{"formula": "Heusler LuPd2Pb", "sg": "Fm-3m", "xc": "PBEsol", "conventional cell volume (16 atoms) [Å³]": 303.1, "volume per atom [Å³]": 18.94}
{"formula": "strontium titanium tin oxide Sr4TiSnO8", "sg": "C2/m", "xc": "r2SCAN", "cell volume (28 atoms) [Å³]": 397.5}
{"formula": "titanium(IV) oxide(B)", "xc": "Buckingham (force field)", "volume of the conventional unit cell (Z = 8) [Å³]": 286.5}
{"formula": "Al5N2P2As", "sg": "I-4m2", "xc": "PBEsol", "cell volume V (Z = 2) [Å³]": 322.2}
{"formula": "beta-nickel diarsenate", "xc": "PBE+U", "unit cell volume [Å³]": 265.1, "number of atoms in the cell": 22, "volume per atom [Å³]": 12.05}
{"formula": "InGa2Al3As4Sb2", "sg": "Cm", "xc": "SOGGA", "cell volume V (Z = 2) [Å³]": 609.2}
{"formula": "Mg2ZnO3", "sg": "P-3m1", "xc": "r2SCAN", "volume of the unit cell [Å³]": 56.49, "number of atoms in the cell": 6, "volume per atom [Å³]": 9.414}
{"formula": "Mg2Cu", "sg": "P-3m1", "xc": "MS1", "volume of the conventional unit cell (Z = 2) [Å³]": 111.0, "volume per atom [Å³]": 18.49}
{"formula": "ZrTiRu3RhAlSi", "sg": "R3m", "xc": "HSE06", "unit-cell volume (hexagonal axes, 24 atoms) [Å³]": 339.1}
{"formula": "Al2GeTe", "sg": "I-42d", "xc": "PET-OMAD-S (machine-learned potential)", "unit cell volume (16 atoms) [Å³]": 424.7}
{"formula": "lanthanum thorium carbide LaTh3C4", "sg": "R-3m", "xc": "r2SCAN", "unit cell volume (hexagonal axes, Z = 3) [Å³]": 464.2}
{"formula": "MgHg5S5Se", "sg": "Cm", "xc": "r2SCAN", "unit cell volume [Å³]": 624.2, "number of atoms in the cell": 24}